Simulation summary

With PET-OMAD-S (machine-learned potential), we obtain for Sc2AgSn in #225 a lowest optical phonon at the zone centre (negative if imaginary) of 89.36 cm⁻¹, a mean linear thermal expansion coefficient at 300 K of 15.13 10⁻⁶/K, a mean Grüneisen parameter at 300 K of 1.892, a heat capacity at constant pressure at 300 K of 97.92 J/(mol K) and an entropy at 298.15 K of 159.40 J/(mol K).
With r²SCAN, we obtain for SrSbO2Cl in #63 an isochoric heat capacity (50 K) of 29.5 J/(mol K), an isochoric heat capacity (100 K) of 61.5 J/(mol K), an isochoric heat capacity (200 K) of 93.0 J/(mol K), an isochoric heat capacity (298 K) of 107.0 J/(mol K), an isochoric heat capacity (600 K) of 119.5 J/(mol K) and an isochoric heat capacity (1000 K) of 123.0 J/(mol K).
With r²SCAN+rVV10, we obtain for SrAg2SnSeS3 in #1 an isochoric heat capacity (50 K) of 87.2 J/(mol K), an isochoric heat capacity (100 K) of 138.4 J/(mol K), an isochoric heat capacity (200 K) of 176.8 J/(mol K), an isochoric heat capacity (298 K) of 188.0 J/(mol K), an isochoric heat capacity (600 K) of 196.8 J/(mol K) and an isochoric heat capacity (1000 K) of 198.4 J/(mol K).
Calculations on KRuP in #129 with r²SCAN+rVV10 yield an energy above hull of 0.0 meV/atom, a cohesive energy of 4.36 eV/atom, a states at Fermi level of 0.34 per eV per atom, an unenhanced Sommerfeld coefficient of 2.40 mJ/(mol K²) and a density of 3.50 g/cm³.
Calculations on CuAgZn5 in P4/mmm with r²SCAN yield an energy above hull of 74 meV/atom, a cohesive energy of 2.02 eV/atom, a states at Fermi level of 0.27 per eV per atom, an unenhanced Sommerfeld coefficient of 4.48 mJ/(mol K²) and a density of 7.88 g/cm³.
Calculations on Pd3InSnSe2 in #166 with PBEsol+DMFT yield an electronic heat capacity coefficient γ of 8.603 mJ/(mol K²).
With PBEsol+DMFT, we obtain for W2AgRh in #25 an electronic heat capacity coefficient γ of 7.272 mJ/(mol K²).
Calculations on CrWCo10 in #8 with PBEsol+DMFT yield an electronic heat capacity coefficient γ of 95.03 mJ/(mol K²).
With PBEsol+DMFT, we obtain for In2Ni3As in #166 (in the Mg2Ni3As lattice) an electronic heat capacity coefficient γ of 6.300 mJ/(mol K²).
Calculations on CaFeAsF in P4/nmm with r²SCAN yield a vibrational entropy (50 K) of 8.0 J/(mol K), a vibrational entropy (100 K) of 32.4 J/(mol K), a vibrational entropy (200 K) of 80.0 J/(mol K), a vibrational entropy (298 K) of 115.2 J/(mol K), a vibrational entropy (600 K) of 181.6 J/(mol K) and a vibrational entropy (1000 K) of 232.0 J/(mol K).
Calculations on CaLaNi2Si4 in Amm2 with r²SCAN yield an energy above hull of 9 meV/atom, a cohesive energy of 4.96 eV/atom, a states at Fermi level of 0.39 per eV per atom, an unenhanced Sommerfeld coefficient of 7.36 mJ/(mol K²) and a density of 4.88 g/cm³.
Calculations on La3IrSn3 in C2/m with r²SCAN yield an energy above hull of 27 meV/atom, a cohesive energy of 4.98 eV/atom, a states at Fermi level of 0.62 per eV per atom, an unenhanced Sommerfeld coefficient of 10.15 mJ/(mol K²), a density of 7.98 g/cm³ and a formation energy with spin-orbit coupling of -0.878 eV/atom.
With r²SCAN, we obtain for TiNiAs in #189 an energy above hull of 22 meV/atom, a cohesive energy of 4.87 eV/atom, a states at Fermi level of 0.17 per eV per atom, an unenhanced Sommerfeld coefficient of 1.20 mJ/(mol K²) and a density of 7.33 g/cm³.
Calculations on Rh3NiGa2 in P-3m1 (-3% uniaxial strain along [1-100]) with PBEsol+DMFT yield an electronic heat capacity coefficient γ of 27.462 mJ/(mol K²).
With r²SCAN, we obtain for SrCaCuGe2Si in #69 an energy above hull of 8 meV/atom, a cohesive energy of 3.96 eV/atom, a states at Fermi level of 0.16 per eV per atom, an unenhanced Sommerfeld coefficient of 2.28 mJ/(mol K²) and a density of 4.54 g/cm³.
Calculations on Y5Rh3 in #2 with r²SCAN yield an energy above hull of 20 meV/atom, a cohesive energy of 5.33 eV/atom, a states at Fermi level of 0.75 per eV per atom, an unenhanced Sommerfeld coefficient of 14.16 mJ/(mol K²) and a density of 6.43 g/cm³.